First-principles data

K₃HoSi₂O₇ in P6₃/mcm, no. 193 | DFT (r2SCAN) | isochoric heat capacity (50 K) 56 J/(mol K) | isochoric heat capacity (100 K) 129 J/(mol K) | isochoric heat capacity (200 K) 203 J/(mol K) | isochoric heat capacity (298 K) 242 J/(mol K) | isochoric heat capacity (600 K) 294 J/(mol K) | isochoric heat capacity (1000 K) 312 J/(mol K)
AgCoS₂ in R3̄m, no. 166 | DFT (r2SCAN) | vibrational entropy (50 K) 16.8 J/(mol K) | vibrational entropy (100 K) 38.8 J/(mol K) | vibrational entropy (200 K) 80.4 J/(mol K) | vibrational entropy (298 K) 112.8 J/(mol K) | vibrational entropy (600 K) 177.6 J/(mol K) | vibrational entropy (1000 K) 227.6 J/(mol K)
YIr2B2 in Fddd | DFT (r2SCAN) | energy above hull 0.0 meV/atom | cohesive energy 6.99 eV/atom | states at Fermi level 0.42 per eV per atom | unenhanced Sommerfeld coefficient 5.00 mJ/(mol K²) | density 11.29 g/cm³ | formation energy with spin-orbit coupling -0.830 eV/atom
amorphous Si₂₇.₁Al₁₀O₅₀.₃N₁₂.₆ | r²SCAN+rVV10 (remark: a learned potential made the glass) | vibrational entropy at 300 K 1.54 k_B per atom | zero-point energy 103 meV/atom
TiW in P2₁/m, no. 11 | DFT (r2SCAN) | energy above hull 48 meV/atom | cohesive energy 6.33 eV/atom | states at Fermi level 0.95 per eV per atom | unenhanced Sommerfeld coefficient 4.48 mJ/(mol K²) | density 11.94 g/cm³ | formation energy with spin-orbit coupling 0.005 eV/atom
Ba₂AmRuO₆ in Fm3̄m, no. 225 | DFT (r2SCAN) | energy above hull 0.0 meV/atom | cohesive energy 5.55 eV/atom | states at Fermi level 0.19 per eV per atom | unenhanced Sommerfeld coefficient 4.6 mJ/(mol K²) | density 7.98 g/cm³ | formation energy with spin-orbit coupling -2.616 eV/atom
NiRh₄Ir in Cmc2₁, no. 36 | DFT (r2SCAN) | energy above hull 49 meV/atom | cohesive energy 5.56 eV/atom | states at Fermi level 1.25 per eV per atom | unenhanced Sommerfeld coefficient 17.70 mJ/(mol K²) | density 13.65 g/cm³ | formation energy with spin-orbit coupling 0.027 eV/atom
Mg₁₃Ag₂ in P1̄, no. 2 | DFT (r2SCAN) | energy above hull 36 meV/atom | cohesive energy 1.90 eV/atom | states at Fermi level 0.34 per eV per atom | unenhanced Sommerfeld coefficient 11.9 mJ/(mol K²) | density 2.77 g/cm³
Ti₃Se in I4̄, no. 82, (100) slab, 10.1-Å-thick slab | PBEsol+DMFT | electronic heat capacity coefficient γ 13.604 mJ/(mol K²)
TiRe in Pm3̄m, no. 221 | DFT (r2SCAN) | energy above hull 49 meV/atom | cohesive energy 6.54 eV/atom | states at Fermi level 0.71 per eV per atom | unenhanced Sommerfeld coefficient 3.34 mJ/(mol K²) | density 13 g/cm³ | formation energy with spin-orbit coupling -0.411 eV/atom
Ti₂Mo₄Ga₃C₃ in C2/c, no. 15 | DFT (r2SCAN) | energy above hull 53 meV/atom | cohesive energy 5.69 eV/atom | states at Fermi level 0.44 per eV per atom | unenhanced Sommerfeld coefficient 12.5 mJ/(mol K²) | density 7.56 g/cm³
BaEuAg₂Se₂F₂ in P4mm, no. 99 | DFT (r2SCAN) | energy above hull 20 meV/atom | cohesive energy 4.33 eV/atom | states at Fermi level 0.15 per eV per atom | unenhanced Sommerfeld coefficient 2.80 mJ/(mol K²) | density 6.89 g/cm³
Ti₉Si₂C₈ in P3̄m1, no. 164 | r²SCAN, harmonic | ratio of the lowest phonon gap's upper edge to its lower (1 if there is no gap) by r2SCAN 1.06 | zero-point energy by r2SCAN 78.2 meV per atom | vibrational entropy at 298 K by r2SCAN 274 J/(mol K)
NbSnS4 in P2/m, on the lattice of NbPtS4 | PBEsol+DMFT | electronic heat capacity coefficient γ 8.244 mJ/(mol K²)
GdZnSi in P6̄m2, no. 187 | a learned potential, harmonic, on a structure that the potential relaxed and DFT didn't | ratio of the lowest phonon gap's upper edge to its lower (1 if there is no gap) by a learned potential 1.52 | zero-point energy by a learned potential 33.4 meV per atom | vibrational entropy at 298 K by a learned potential 99.9 J/(mol K)
amorphous Pb-doped Ta₂O₅ (20 cation % Pb) | r²SCAN+rVV10 (remark: a learned potential made the glass) | vibrational entropy at 300 K 2.74 k_B per atom | zero-point energy 67.2 meV/atom
potassium neodymium tungstate (KNdW₂O₈) in C2/m, no. 12 | DFT (r2SCAN) | vibrational entropy (50 K) 22 J/(mol K) | vibrational entropy (100 K) 73 J/(mol K) | vibrational entropy (200 K) 175 J/(mol K) | vibrational entropy (298 K) 258 J/(mol K) | vibrational entropy (600 K) 436 J/(mol K) | vibrational entropy (1000 K) 580 J/(mol K)
amorphous Ti-Ga-La-Hf-O (cation ratio Ti:Ga:La:Hf = 65:13:12:10) | r²SCAN+rVV10 (remark: a learned potential made the glass) | vibrational entropy at 300 K 2.23 k_B per atom | zero-point energy 71.4 meV/atom
KCrCl₂F in P4/mmm, no. 123 | r²SCAN+U | energy above hull 6 meV/atom | states at Fermi level 0.04 per eV per atom | unenhanced Sommerfeld coefficient 0.50 mJ/(mol K²) | density 2.87 g/cm³
NaPr₂IrO₆ in P2₁/c, no. 14 | DFT (r2SCAN) | vibrational entropy (50 K) 18 J/(mol K) | vibrational entropy (100 K) 61 J/(mol K) | vibrational entropy (200 K) 148 J/(mol K) | vibrational entropy (298 K) 221 J/(mol K) | vibrational entropy (600 K) 375 J/(mol K) | vibrational entropy (1000 K) 498 J/(mol K)
Ca12Se3F20 in C2 | a learned potential, harmonic, at constant volume, without any electrons' part, on a structure that the potential relaxed and DFT didn't | harmonic heat capacity at 298 K by a learned potential 770 J/(mol K)
LuYRu₂Si₂ in P4mm, no. 99 | PBEsol+DMFT | electronic heat capacity coefficient γ 8.556 mJ/(mol K²)
WCoPt₂ in P4/mmm, no. 123 | PBEsol+DMFT (remark: not the ground state) | electronic heat capacity coefficient γ 18.252 mJ/(mol K²)
amorphous cobalt-iron-tantalum-phosphorus (34 at.% Co, 23 at.% Fe, 18 at.% Ta and 25 at.% P) | DFT (r2SCAN) (remark: a learned potential made the glass) | vibrational entropy at 300 K 3.45 k_B per atom | zero-point energy 40.4 meV/atom